First-principles data

AgMgGaTe<sub>3</sub> in Cm, No. 8 by r2SCAN meta-GGA → lattice thermal conductivity κ<sub>a</sub> at 300 K from r2SCAN BTE calculations 1.96 W/m·K, κ<sub>lat</sub>,b (300 K, BTE, r2SCAN) 2.74 W/m·K, c-axis phonon thermal conductivity κ<sub>ph</sub> at T = 300 K (Boltzmann transport equation, r²SCAN meta-GGA) 1.97 W/m·K, Λ<sub>50</sub> at 300 K (phonon BTE, r2SCAN) 87.4 nm, direction-averaged phonon thermal conductivity of the isotopically pure crystal at 300 K from the Boltzmann transport equation with r2SCAN 2.24 W/m·K, relative weight of four-phonon processes in the scattering of heat-conducting phonons at 300 K (r2SCAN Boltzmann transport) 24.0 %
Cu<sub>2</sub>SiSe<sub>3</sub> in Cc, No. 9 by r2SCAN meta-GGA → lattice thermal conductivity κ<sub>a</sub> at 300 K from r2SCAN BTE calculations 3.37 W/m·K, κ<sub>lat</sub>,b (300 K, BTE, r2SCAN) 3.49 W/m·K, c-axis phonon thermal conductivity κ<sub>ph</sub> at T = 300 K (Boltzmann transport equation, r²SCAN meta-GGA) 3.75 W/m·K, Λ<sub>50</sub> at 300 K (phonon BTE, r2SCAN) 133.8 nm, direction-averaged phonon thermal conductivity of the isotopically pure crystal at 300 K from the Boltzmann transport equation with r2SCAN 3.49 W/m·K, relative weight of four-phonon processes in the scattering of heat-conducting phonons at 300 K (r2SCAN Boltzmann transport) 13.1 %
Mg2AlAsN4 in Pmn21 by r2SCAN meta-GGA → lattice thermal conductivity κ<sub>a</sub> at 300 K from r2SCAN BTE calculations 76.98 W/m·K, κ<sub>lat</sub>,b (300 K, BTE, r2SCAN) 49.85 W/m·K, c-axis phonon thermal conductivity κ<sub>ph</sub> at T = 300 K (Boltzmann transport equation, r²SCAN meta-GGA) 73.50 W/m·K, Λ<sub>50</sub> at 300 K (phonon BTE, r2SCAN) 220.5 nm, direction-averaged phonon thermal conductivity of the isotopically pure crystal at 300 K from the Boltzmann transport equation with r2SCAN 68.56 W/m·K, relative weight of four-phonon processes in the scattering of heat-conducting phonons at 300 K (r2SCAN Boltzmann transport) 1.9 %
LiAsTeO<sub>6</sub> in P-31c, No. 163 by r2SCAN meta-GGA → lattice thermal conductivity κ<sub>a</sub> at 300 K from r2SCAN BTE calculations 11.54 W/m·K, κ<sub>lat</sub>,b (300 K, BTE, r2SCAN) 11.54 W/m·K, c-axis phonon thermal conductivity κ<sub>ph</sub> at T = 300 K (Boltzmann transport equation, r²SCAN meta-GGA) 1.89 W/m·K, Λ<sub>50</sub> at 300 K (phonon BTE, r2SCAN) 41.3 nm, direction-averaged phonon thermal conductivity of the isotopically pure crystal at 300 K from the Boltzmann transport equation with r2SCAN 8.39 W/m·K, relative weight of four-phonon processes in the scattering of heat-conducting phonons at 300 K (r2SCAN Boltzmann transport) 17.2 %
AgMg<sub>2</sub>AlSe<sub>4</sub> in I-42m, No. 121 by r2SCAN+rVV10 → lattice thermal conductivity κ<sub>a</sub> at 300 K from r2SCAN BTE calculations 2.66 W/m·K, κ<sub>lat</sub>,b (300 K, BTE, r2SCAN) 2.66 W/m·K, c-axis phonon thermal conductivity κ<sub>ph</sub> at T = 300 K (Boltzmann transport equation, r²SCAN meta-GGA) 2.50 W/m·K, Λ<sub>50</sub> at 300 K (phonon BTE, r2SCAN) 66.9 nm, direction-averaged phonon thermal conductivity of the isotopically pure crystal at 300 K from the Boltzmann transport equation with r2SCAN 2.64 W/m·K, relative weight of four-phonon processes in the scattering of heat-conducting phonons at 300 K (r2SCAN Boltzmann transport) 24.6 %
Al<sub>2</sub>SbP in I-42d, No. 122 by r2SCAN+rVV10 → lattice thermal conductivity κ<sub>a</sub> at 300 K from r2SCAN BTE calculations 32.55 W/m·K, κ<sub>lat</sub>,b (300 K, BTE, r2SCAN) 32.55 W/m·K, c-axis phonon thermal conductivity κ<sub>ph</sub> at T = 300 K (Boltzmann transport equation, r²SCAN meta-GGA) 30.18 W/m·K, Λ<sub>50</sub> at 300 K (phonon BTE, r2SCAN) 539.5 nm, direction-averaged phonon thermal conductivity of the isotopically pure crystal at 300 K from the Boltzmann transport equation with r2SCAN 32.14 W/m·K, relative weight of four-phonon processes in the scattering of heat-conducting phonons at 300 K (r2SCAN Boltzmann transport) 7.7 %
KAlTe<sub>2</sub> in I4/mcm, No. 140 by r2SCAN+rVV10 → lattice thermal conductivity κ<sub>a</sub> at 300 K from r2SCAN BTE calculations 1.21 W/m·K, κ<sub>lat</sub>,b (300 K, BTE, r2SCAN) 1.21 W/m·K, c-axis phonon thermal conductivity κ<sub>ph</sub> at T = 300 K (Boltzmann transport equation, r²SCAN meta-GGA) 4.77 W/m·K, Λ<sub>50</sub> at 300 K (phonon BTE, r2SCAN) 13.7 nm, direction-averaged phonon thermal conductivity of the isotopically pure crystal at 300 K from the Boltzmann transport equation with r2SCAN 2.44 W/m·K, relative weight of four-phonon processes in the scattering of heat-conducting phonons at 300 K (r2SCAN Boltzmann transport) 18.9 %
BeSnAsP in Cc, No. 9 by r2SCAN meta-GGA → lattice thermal conductivity κ<sub>a</sub> at 300 K from r2SCAN BTE calculations 27.39 W/m·K, κ<sub>lat</sub>,b (300 K, BTE, r2SCAN) 28.19 W/m·K, c-axis phonon thermal conductivity κ<sub>ph</sub> at T = 300 K (Boltzmann transport equation, r²SCAN meta-GGA) 26.74 W/m·K, Λ<sub>50</sub> at 300 K (phonon BTE, r2SCAN) 462.0 nm, direction-averaged phonon thermal conductivity of the isotopically pure crystal at 300 K from the Boltzmann transport equation with r2SCAN 29.83 W/m·K, relative weight of four-phonon processes in the scattering of heat-conducting phonons at 300 K (r2SCAN Boltzmann transport) 5.8 %
RbCuHfSe<sub>3</sub> in P2<sub>1</sub>/m, No. 11 by r2SCAN meta-GGA → lattice thermal conductivity κ<sub>a</sub> at 300 K from r2SCAN BTE calculations 0.77 W/m·K, κ<sub>lat</sub>,b (300 K, BTE, r2SCAN) 2.25 W/m·K, c-axis phonon thermal conductivity κ<sub>ph</sub> at T = 300 K (Boltzmann transport equation, r²SCAN meta-GGA) 0.85 W/m·K, Λ<sub>50</sub> at 300 K (phonon BTE, r2SCAN) 18.7 nm, direction-averaged phonon thermal conductivity of the isotopically pure crystal at 300 K from the Boltzmann transport equation with r2SCAN 1.40 W/m·K, relative weight of four-phonon processes in the scattering of heat-conducting phonons at 300 K (r2SCAN Boltzmann transport) 12.1 %
YbPo in Fm-3m, No. 225 by r2SCAN meta-GGA (remark: without scattering by electrons) → lattice thermal conductivity κ<sub>a</sub> at 300 K from r2SCAN BTE calculations 9.45 W/m·K, κ<sub>lat</sub>,b (300 K, BTE, r2SCAN) 9.45 W/m·K, c-axis phonon thermal conductivity κ<sub>ph</sub> at T = 300 K (Boltzmann transport equation, r²SCAN meta-GGA) 9.45 W/m·K, direction-averaged phonon thermal conductivity of the isotopically pure crystal at 300 K from the Boltzmann transport equation with r2SCAN 9.50 W/m·K, max. principal κ<sub>L</sub> (300 K, BTE, r2SCAN) 9.45 W/m·K
monoclinic gallium sesquioxide by r2SCAN meta-GGA → lattice thermal conductivity κ<sub>a</sub> at 300 K from r2SCAN BTE calculations 13.49 W/m·K, κ<sub>lat</sub>,b (300 K, BTE, r2SCAN) 22.24 W/m·K, c-axis phonon thermal conductivity κ<sub>ph</sub> at T = 300 K (Boltzmann transport equation, r²SCAN meta-GGA) 16.49 W/m·K, Λ<sub>50</sub> at 300 K (phonon BTE, r2SCAN) 72.5 nm, direction-averaged phonon thermal conductivity of the isotopically pure crystal at 300 K from the Boltzmann transport equation with r2SCAN 17.67 W/m·K, relative weight of four-phonon processes in the scattering of heat-conducting phonons at 300 K (r2SCAN Boltzmann transport) 4.9 % [experimental value: thermal conductivity = 21 W/(m K) (β)]
Cu<sub>2</sub>InAlSe<sub>4</sub> in I-4, No. 82 by r2SCAN meta-GGA → lattice thermal conductivity κ<sub>a</sub> at 300 K from r2SCAN BTE calculations 5.07 W/m·K, κ<sub>lat</sub>,b (300 K, BTE, r2SCAN) 5.07 W/m·K, c-axis phonon thermal conductivity κ<sub>ph</sub> at T = 300 K (Boltzmann transport equation, r²SCAN meta-GGA) 5.23 W/m·K, Λ<sub>50</sub> at 300 K (phonon BTE, r2SCAN) 165.5 nm, direction-averaged phonon thermal conductivity of the isotopically pure crystal at 300 K from the Boltzmann transport equation with r2SCAN 5.15 W/m·K, relative weight of four-phonon processes in the scattering of heat-conducting phonons at 300 K (r2SCAN Boltzmann transport) 15.8 %
Ag<sub>2</sub>FeSnSe<sub>4</sub> in I-42m, No. 121 by r2SCAN meta-GGA (remark: without scattering by spins) → lattice thermal conductivity κ<sub>a</sub> at 300 K from r2SCAN BTE calculations 1.19 W/m·K, κ<sub>lat</sub>,b (300 K, BTE, r2SCAN) 1.19 W/m·K, c-axis phonon thermal conductivity κ<sub>ph</sub> at T = 300 K (Boltzmann transport equation, r²SCAN meta-GGA) 0.96 W/m·K, direction-averaged phonon thermal conductivity of the isotopically pure crystal at 300 K from the Boltzmann transport equation with r2SCAN 1.11 W/m·K, max. principal κ<sub>L</sub> (300 K, BTE, r2SCAN) 1.19 W/m·K
Ho<sub>3</sub>FeO<sub>6</sub> in R-3, No. 148 by r2SCAN meta-GGA (remark: without scattering by spins) → lattice thermal conductivity κ<sub>a</sub> at 300 K from r2SCAN BTE calculations 8.62 W/m·K, κ<sub>lat</sub>,b (300 K, BTE, r2SCAN) 8.62 W/m·K, c-axis phonon thermal conductivity κ<sub>ph</sub> at T = 300 K (Boltzmann transport equation, r²SCAN meta-GGA) 7.13 W/m·K, direction-averaged phonon thermal conductivity of the isotopically pure crystal at 300 K from the Boltzmann transport equation with r2SCAN 8.12 W/m·K, max. principal κ<sub>L</sub> (300 K, BTE, r2SCAN) 8.62 W/m·K
SrPt<sub>4</sub>P<sub>6</sub> in C2/c, No. 15 by r2SCAN meta-GGA → lattice thermal conductivity κ<sub>a</sub> at 300 K from r2SCAN BTE calculations 14.67 W/m·K, κ<sub>lat</sub>,b (300 K, BTE, r2SCAN) 15.80 W/m·K, c-axis phonon thermal conductivity κ<sub>ph</sub> at T = 300 K (Boltzmann transport equation, r²SCAN meta-GGA) 12.80 W/m·K, Λ<sub>50</sub> at 300 K (phonon BTE, r2SCAN) 92.4 nm, direction-averaged phonon thermal conductivity of the isotopically pure crystal at 300 K from the Boltzmann transport equation with r2SCAN 14.57 W/m·K, relative weight of four-phonon processes in the scattering of heat-conducting phonons at 300 K (r2SCAN Boltzmann transport) 3.7 %
DyAlCO in P63mc by r2SCAN meta-GGA → lattice thermal conductivity κ<sub>a</sub> at 300 K from r2SCAN BTE calculations 18.26 W/m·K, κ<sub>lat</sub>,b (300 K, BTE, r2SCAN) 18.26 W/m·K, c-axis phonon thermal conductivity κ<sub>ph</sub> at T = 300 K (Boltzmann transport equation, r²SCAN meta-GGA) 17.17 W/m·K, Λ<sub>50</sub> at 300 K (phonon BTE, r2SCAN) 93.1 nm, direction-averaged phonon thermal conductivity of the isotopically pure crystal at 300 K from the Boltzmann transport equation with r2SCAN 18.09 W/m·K, relative weight of four-phonon processes in the scattering of heat-conducting phonons at 300 K (r2SCAN Boltzmann transport) 3.6 %
CuZn2InSe4 in I-42m by r2SCAN meta-GGA → lattice thermal conductivity κ<sub>a</sub> at 300 K from r2SCAN BTE calculations 8.23 W/m·K, κ<sub>lat</sub>,b (300 K, BTE, r2SCAN) 8.23 W/m·K, c-axis phonon thermal conductivity κ<sub>ph</sub> at T = 300 K (Boltzmann transport equation, r²SCAN meta-GGA) 8.27 W/m·K, Λ<sub>50</sub> at 300 K (phonon BTE, r2SCAN) 120.8 nm, direction-averaged phonon thermal conductivity of the isotopically pure crystal at 300 K from the Boltzmann transport equation with r2SCAN 8.35 W/m·K, relative weight of four-phonon processes in the scattering of heat-conducting phonons at 300 K (r2SCAN Boltzmann transport) 15.0 %
SrSc<sub>2</sub>Te<sub>4</sub> in Pnma, No. 62 by r2SCAN meta-GGA → lattice thermal conductivity κ<sub>a</sub> at 300 K from r2SCAN BTE calculations 1.15 W/m·K, κ<sub>lat</sub>,b (300 K, BTE, r2SCAN) 2.70 W/m·K, c-axis phonon thermal conductivity κ<sub>ph</sub> at T = 300 K (Boltzmann transport equation, r²SCAN meta-GGA) 1.44 W/m·K, Λ<sub>50</sub> at 300 K (phonon BTE, r2SCAN) 18.1 nm, direction-averaged phonon thermal conductivity of the isotopically pure crystal at 300 K from the Boltzmann transport equation with r2SCAN 1.79 W/m·K, relative weight of four-phonon processes in the scattering of heat-conducting phonons at 300 K (r2SCAN Boltzmann transport) 10.7 %
CF-type calcium monoaluminate by r2SCAN meta-GGA → lattice thermal conductivity κ<sub>a</sub> at 300 K from r2SCAN BTE calculations 10.60 W/m·K, κ<sub>lat</sub>,b (300 K, BTE, r2SCAN) 22.20 W/m·K, c-axis phonon thermal conductivity κ<sub>ph</sub> at T = 300 K (Boltzmann transport equation, r²SCAN meta-GGA) 9.70 W/m·K, Λ<sub>50</sub> at 300 K (phonon BTE, r2SCAN) 19.9 nm, direction-averaged phonon thermal conductivity of the isotopically pure crystal at 300 K from the Boltzmann transport equation with r2SCAN 14.33 W/m·K, relative weight of four-phonon processes in the scattering of heat-conducting phonons at 300 K (r2SCAN Boltzmann transport) 3.4 %
MgCd2ZnO4 in Imma by r2SCAN meta-GGA → lattice thermal conductivity κ<sub>a</sub> at 300 K from r2SCAN BTE calculations 5.26 W/m·K, κ<sub>lat</sub>,b (300 K, BTE, r2SCAN) 5.00 W/m·K, c-axis phonon thermal conductivity κ<sub>ph</sub> at T = 300 K (Boltzmann transport equation, r²SCAN meta-GGA) 4.76 W/m·K, Λ<sub>50</sub> at 300 K (phonon BTE, r2SCAN) 41.1 nm, direction-averaged phonon thermal conductivity of the isotopically pure crystal at 300 K from the Boltzmann transport equation with r2SCAN 5.04 W/m·K, relative weight of four-phonon processes in the scattering of heat-conducting phonons at 300 K (r2SCAN Boltzmann transport) 11.1 %
HgCdTe<sub>2</sub> in P-4m2, No. 115 by r2SCAN+rVV10 → lattice thermal conductivity κ<sub>a</sub> at 300 K from r2SCAN BTE calculations 0.86 W/m·K, κ<sub>lat</sub>,b (300 K, BTE, r2SCAN) 0.86 W/m·K, c-axis phonon thermal conductivity κ<sub>ph</sub> at T = 300 K (Boltzmann transport equation, r²SCAN meta-GGA) 0.78 W/m·K, Λ<sub>50</sub> at 300 K (phonon BTE, r2SCAN) 9.3 nm, direction-averaged phonon thermal conductivity of the isotopically pure crystal at 300 K from the Boltzmann transport equation with r2SCAN 0.84 W/m·K, relative weight of four-phonon processes in the scattering of heat-conducting phonons at 300 K (r2SCAN Boltzmann transport) 43.0 %
Sr<sub>2</sub>CaTi<sub>3</sub>Pd<sub>6</sub>Sb<sub>6</sub> in P3m1, No. 156 by r2SCAN meta-GGA (remark: without scattering by electrons) → lattice thermal conductivity κ<sub>a</sub> at 300 K from r2SCAN BTE calculations 3.98 W/m·K, κ<sub>lat</sub>,b (300 K, BTE, r2SCAN) 3.98 W/m·K, c-axis phonon thermal conductivity κ<sub>ph</sub> at T = 300 K (Boltzmann transport equation, r²SCAN meta-GGA) 1.56 W/m·K, direction-averaged phonon thermal conductivity of the isotopically pure crystal at 300 K from the Boltzmann transport equation with r2SCAN 3.21 W/m·K, max. principal κ<sub>L</sub> (300 K, BTE, r2SCAN) 3.98 W/m·K
Ba3Ir(CN)3 in P63/m by r2SCAN meta-GGA → lattice thermal conductivity κ<sub>a</sub> at 300 K from r2SCAN BTE calculations 1.54 W/m·K, κ<sub>lat</sub>,b (300 K, BTE, r2SCAN) 1.54 W/m·K, c-axis phonon thermal conductivity κ<sub>ph</sub> at T = 300 K (Boltzmann transport equation, r²SCAN meta-GGA) 2.86 W/m·K, Λ<sub>50</sub> at 300 K (phonon BTE, r2SCAN) 35.2 nm, direction-averaged phonon thermal conductivity of the isotopically pure crystal at 300 K from the Boltzmann transport equation with r2SCAN 1.99 W/m·K, relative weight of four-phonon processes in the scattering of heat-conducting phonons at 300 K (r2SCAN Boltzmann transport) 21.1 %
Ca<sub>5</sub>Sb<sub>2</sub>Te<sub>2</sub> in Cmce, No. 64 by r2SCAN+rVV10 → lattice thermal conductivity κ<sub>a</sub> at 300 K from r2SCAN BTE calculations 1.18 W/m·K, κ<sub>lat</sub>,b (300 K, BTE, r2SCAN) 0.95 W/m·K, c-axis phonon thermal conductivity κ<sub>ph</sub> at T = 300 K (Boltzmann transport equation, r²SCAN meta-GGA) 1.13 W/m·K, Λ<sub>50</sub> at 300 K (phonon BTE, r2SCAN) 16.6 nm, direction-averaged phonon thermal conductivity of the isotopically pure crystal at 300 K from the Boltzmann transport equation with r2SCAN 1.10 W/m·K, relative weight of four-phonon processes in the scattering of heat-conducting phonons at 300 K (r2SCAN Boltzmann transport) 9.0 %